DFT results

WTeSe on HfS2 / r²SCAN+rVV10 / binding energy Eb: 15.8 meV Å⁻² / interfacial distance: 3.40 Å / interfacial dipole step ΔV: -0.0845 eV
MoTe2 on CdPSe3 / r²SCAN+rVV10 / binding energy Eb: 14.86 meV Å⁻² / interfacial distance: 3.736 Å / interfacial dipole step ΔV: 0.017 eV
vertical bismuth oxyiodide/tin diselenide heterostructure of monolayers / r²SCAN+rVV10 / binding energy Eb: 11.67 meV Å⁻² / interfacial distance: 3.64 Å / interfacial dipole step ΔV: -0.066 eV
vertical SnSb2Te4/platinum ditelluride heterostructure of monolayers / r²SCAN+rVV10 / binding energy Eb: 15.45 meV Å⁻² / interfacial distance: 3.618 Å / interfacial dipole step ΔV: 0.012 eV